Task: estimate the r2SCAN result for HfMo2O5 (hafnium molybdenum oxide) [Pm-3n, no. 223] (remark: the magnetic order is undecided).
Answer: magnetic moment 0.14 μB per atom

Task: estimate the r2SCAN result for ScMo13P9 (scandium molybdenum phosphide) [P-6m2, no. 187].
Answer: plasma frequency 2.40 eV, rms Fermi velocity 2.71 ×10⁵ m/s, resistivity times mean free path 25.2 ×10⁻¹⁶ Ω m², lowest plasma frequency 1.97 eV, highest plasma frequency 3.09 eV and resistivity times mean free path along best axis 15.8 ×10⁻¹⁶ Ω m²

Q: What does r2SCAN give for intermetallic La2RhPtZn4 [Amm2, no. 38]?
A: The colour CIELAB (L*) is 77, the colour CIELAB (a*) is -2, the colour CIELAB (b*) is -2 and the colour CIELAB (C*) is 3.

Q: What does r²SCAN+rVV10 give for Cs2HfBi2 [Ibam]?
A: The electrons per atom (filled shells, Cs 5p) is 6.0, the band centre from the valence band top (filled shells, Cs 5p) is -9.73 eV, the electrons per atom (filled shells, Hf 5d) is 2.7, the electrons per atom (filled shells, Bi 6s) is 1.7, the band centre from the valence band top (filled shells, Bi 6s) is -10.37 eV and the electrons per atom (filled shells, Bi 6p) is 4.1.

Task: estimate the r²SCAN+U result for Mn2Rh2O7 (manganese rhodium oxide) [Fd-3m, no. 227].
Answer: unscreened plasma energy of free electrons 1.92 eV, lowest plasmon 8.74 eV, plasmonic quality −ε1/ε2 at 633 nm 0.15, sunlight absorbed by an opaque piece 60 %, daylight through a 10 nm film 73 % and mean interband ε2 from 800 to 2500 nm 18

Task: estimate the r2SCAN result for intermetallic ZrCuAl2 [P4/mmm, no. 123].
Answer: reflectance (450 nm) 46 %, reflectance (550 nm) 44 %, reflectance (633 nm) 44 % and reflectance (650 nm) 45 %

Task: estimate the r2SCAN result for Ca3Ga2N4 (calcium gallium nitride) [C2/m, no. 12].
Answer: elastic constant (C44) 73.2 GPa, elastic constant (C55) 43.5 GPa, elastic constant (C66) 70.0 GPa, elastic constant (C15) -14.3 GPa, elastic constant (C25) 0.1 GPa and elastic constant (C35) 12.6 GPa

Task: estimate the HSE06 result for Ag3TaSSe3 [R3m, no. 160] (remark: doubtful: it includes the strain energy of another functional's geometry).
Answer: formation energy -0.57 eV per atom

Task: estimate the r²SCAN+rVV10 result for the (10-10) surface plane of Zr2AlN (zirconium aluminum nitride) [P63/mmc, no. 194].
Answer: surface energy 1.83 J/m²

Q: What does r²SCAN+rVV10 give for Y4GeBi2 [I-42d, no. 122]?
A: The electrons per atom (filled shells, Bi 6s) is 1.6, the band centre from the Fermi level (filled shells, Bi 6s) is -11.44 eV, the electrons per atom (filled shells, Bi 6p) is 3.8 and the band centre from the Fermi level (filled shells, Bi 6p) is -2.99 eV.

Q: What does r²SCAN+rVV10 give for N0.38H0.3B0.17Si0.15 glass (density 1.950 g/cm³) (remark: a learned potential made the glass; this method failed its lab check; its conductivities tend to be low)?
A: The Allen-Feldman thermal conductivity (600 K) is 0.985 W/(m K).

Q: What does PBEsol give for intermetallic Ti2CrZn [P4/mmm, no. 123]?
A: The volume is 14.2 Å³ per atom.